Simulation summary

formula & space group & case & method & binding energy from the Fermi level [eV] & binding energy shift [eV] & initial state part of the shift [eV] & screening part of the shift [eV] \\
\hline
La3Ta2N6 & I4/mmm & N 1s core level, reference: TiN, in space group 225 & DFT (r2SCAN) & 396.47 & -0.70 & -0.72 & 0.02 \\